compound; symmetry; functional; energy offset ΔE to the next same-spin valence band [eV]
cubic AsFeO6Sr2; Fm-3m, #225; r2SCAN+U; 0.02
tetragonal Cu2LaO4; I41/a, #88; r²SCAN; 0.07